DFT results

Cs6O2Te [P31m] by DFT-HSE06 -> calculated least direct gap 2.53 eV, calculated band gap with spin-orbit coupling 2.36 eV, calculated least direct gap with spin-orbit coupling 2.39 eV
Y3Co3Ru [No. 63] by DFT-r2SCAN -> largest spin moment within a sphere 1.61 μB, best other order less best altermagnet -97 meV per magnetic atom
Ba2SrCu [Cmcm] by r2SCAN+rVV10 -> density 4.00 g/cm³
RhCo3C [No. 221] by PBEsol+DMFT -> largest lasting moment of a d shell in the paramagnet 0.514 μB, largest instantaneous moment of a d shell 1.552 μB, mass enhancement of the quasiparticles 1.845
Ga3AlP2SbAs [No. 1] by PET-OMat-S (machine-learned potential) -> volume 23.6 Å³ per atom
CsZnAuS2 [No. 67] by r2SCAN+rVV10 -> energy above hull 0.0 meV/atom, cohesive energy 3.43 eV/atom, density 5.96 g/cm³, formation energy with spin-orbit coupling -0.934 eV/atom
Sr2PtAs3 [No. 69] by r2SCAN+rVV10 -> mean Bader charge (Sr) 1.44 e, mean Bader charge (Pt) -0.97 e, mean Bader charge (As) -0.64 e
Hf2Pd2GaBi [I-42d] by DFT-r2SCAN -> electronic permittivity 19.7, ionic permittivity 4.24, refractive index 4.44, birefringence 0.023, reflectance below the gap 0.400, electronic polarisability 25.6 Å³ per formula unit
Sr2CaPd7B2 [No. 166] by DFT-r2SCAN -> quadrupole coupling size (Ca) 3.95 MHz, highest NQR line (Ca) 0.846 MHz, field gradient Vzz (B) -0.55 ×10²¹ V/m², field gradient's asymmetry (B) 0.00, quadrupole coupling size (B) 0.537 MHz, highest NQR line (B) 0.268 MHz
Nb2OsB2 [P4/mnc] by DFT-r2SCAN -> resistivity times mean free path along worst axis 19.8 ×10⁻¹⁶ Ω m²
ScHO [P21/c] by r2SCAN+rVV10 -> density 3.12 g/cm³, energy above competing phases 57 meV/atom, cohesive energy 5.53 eV/atom
Pr6N3S4Br (103) [No. 62], terminated by Br (out of SBr) over PrS, PrBr, S, S (out of SBr) and S, from the bulk band edges by DFT-r2SCAN (remark: 4f levels left out) -> surface electron affinity 3.56 eV
Ba3Fe2InO9 [No. 164] by DFT-r2SCAN -> Curie temperature 394 K, mean field temperature 532 K, Curie Weiss temperature 532 K, magnon bandwidth 137 meV
PbAcAg2F8 [No. 2] by DFT-r2SCAN -> sizes of spin moments (with spin-orbit coupling, Ag) 0.31 μB, net spin moment (with spin-orbit coupling) 0.98 μB per formula unit
CuBO2 [No. 122] by DFT-r2SCAN -> mean on site force constant (Cu) 70 N/m, mean on site force constant (B) 405 N/m, mean on site force constant (O) 338 N/m
Ga5InN6 [No. 156] by RPA@r2SCAN -> energy of formation -0.49 eV per atom
NaIrS2 [No. 160] by DFT-PBEsol -> hole mass (harmonic mean over directions) 0.975 m_e, shear modulus (Hill average) 28.33 GPa, Young's modulus (Hill average) 75.74 GPa, elastic constant C11 173.3 GPa, elastic constant C12 61.50 GPa
LiScNiSi [No. 216] by DFT-r2SCAN -> electron density of states mass 3.9 m_e, effective density of conduction states at 300 K 1.9e+20 per cm³, distance to the next conduction band 1.45 eV, hole mass 0.45 m_e, hole density of states mass 2.4 m_e, effective density of valence states at 300 K 9.6e+19 per cm³
K3NaAm2O6 [C2/c] by DFT-r2SCAN -> electrons per atom (filled shells, K 3p) 5.9, band centre from the valence band top (filled shells, K 3p) -13.93 eV, electrons per atom (filled shells, Am 6d) 1.4, band centre from the valence band top (filled shells, Am 6d) -3.65 eV, electrons per atom (filled shells, Am 5f) 5.9, band centre from the valence band top (filled shells, Am 5f) -1.46 eV
NiVOSeBr [No. 59] by DFT-r2SCAN (remark: the magnetic order is undecided) -> largest atomic moment 1.55 μB, magnetisation 0.39 T, size of the spin polarisation at Fermi level 10 %, lead of parallel spins over the best other order 0.0 meV per magnetic atom
Sr3In2As4 [No. 58] by r2SCAN+rVV10 and r2SCAN -> electron Frohlich coupling 0.309, electron polaron binding 6.9 meV, electron polaron mass 0.092 m_e, hole Frohlich coupling 0.645, hole polaron binding 14 meV, mean longitudinal polar phonon 22 meV
Hf2Au2In [No. 136] by DFT-r2SCAN -> bulk modulus 146 GPa
CdTe2 [No. 205] by DFT-r2SCAN -> net moment 0.00 μB per atom
CuCoCrO4 [No. 91], calculated at 600 K by r2SCAN+U -> median free path (heat carriers) 16 nm, median speed (heat carriers) 3.7 km/s, median lifetime (heat carriers) 4.1 ps